formula & space group & case & theory & remark & result \\
\hline
amorphous Al2O3 & - & interstitial N & HSE06 hybrid DFT & this method missed its lab check; a learned potential made the glass; only 3 of 6 sites gave a value & standard deviation of the site distribution of vertical levels for the -2 to -1 transition, referenced to the valence band top 0.51 eV \\
Mg3Au2Ge4 & C2/m & - & MS1 & doubtful & density of electronic states g(E) within roughly 0.4 eV on either side of the Fermi level 0.304 states/eV per atom \\